## Zr₂Be₂Mg₃N₆ [R3̄m]
r²SCAN results
magnetic moment: 0.00 μB/formula unit

## TcCr₂Li₄O₇ [P1]
r2SCAN+U results
magnetic moment: 3.00 μB/formula unit

## CeHCl₂ [P6₃/mmc]
r2SCAN+rVV10 results
magnetic moment: 0.00 μB/formula unit

## Eu2ZnGe2OS6 [P-421m]
r2SCAN+D3 results
magnetic moment: 14.00 μB/formula unit

## Zr₂Ge₂SbTe [P4mm]
r²SCAN results
magnetic moment: 0.00 μB/formula unit

## Tl2La4Ag4Te9 [C2/m]
r²SCAN results
magnetic moment: 0.00 μB/formula unit

## Li2Th3As2O4 [I4/mmm]
r²SCAN results
magnetic moment: 0.00 μB/formula unit

## CuKRbBr₄ [I4̄m2]
revPBE results
remark: doubtful: the run may have ended in a false, metastable or unconverged electronic or spin state
magnetic moment: 0.00 μB/formula unit

## scandium(III) bromide [R3̄]
r2SCAN+rVV10 results
magnetic moment: 0.00 μB/formula unit

## B33 NiZr
r²SCAN results
magnetic moment: 0.00 μB/formula unit

## SnMnTlKI₆ [R3]
r²SCAN results
remark: another spin order may be lower
magnetic moment: 5.0 μB/formula unit

## monostrontium ruthenate [I4/mcm]
WC results
magnetic moment: 1.77 μB/formula unit

## RhY₃Sb₃ [P3m1]
r²SCAN results
magnetic moment: 0.00 μB/formula unit

## ReZrP [Pnma]
PBE results
magnetic moment: 0.00 μB/formula unit

## NbLi₃S₄ [I4̄2m]
r2SCAN+rVV10 results
magnetic moment: 0.00 μB/formula unit

## CoSr₂B₁₀ [Pbam]
r²SCAN results
magnetic moment: 0.00 μB/formula unit

## MgHg7Cd24Se32 [P-43m]
r2SCAN+rVV10 results
magnetic moment: 0.00 μB/formula unit

## BaSrAl2Ge2N6 [P21]
HSE06 results
magnetic moment: 0.00 μB/formula unit

## VTiHf₂N₄ [P2/m]
HSEsol results
magnetic moment: 0.33 μB/formula unit

## Sn₂Na₂Se₅ [Pbca]
r²SCAN results
magnetic moment: 0.00 μB/formula unit

## AlCu₂BS₄ [I4̄]
r²SCAN results
magnetic moment: 0.00 μB/formula unit

## FeIrCaGe₂ [I4̄m2]
SOGGA results
remark: other calculations of this phase find no net moment
magnetic moment: 0.85 μB/formula unit

## Ru₄Co₂Ge₂Si [Amm2]
PBEsol results
remark: another spin order may be lower
magnetic moment: 4.24 μB/formula unit

## C₂₉H₄ [P1̄]
r²SCAN results
magnetic moment: 0.00 μB/formula unit